Computed values

Crystal, Symmetry, Functional, Estimated ΔE_Stokes(Ce³⁺) [eV], "est. emission FWHM per band (Ce³⁺ doublet, 300 K) [meV]"
cubic YRbCs₂Br₆, "Fm3̄m, cubic", an estimate of Ce³⁺'s light (r2SCAN+U ΔSCF and a learned potential's force constants), 0.10, 119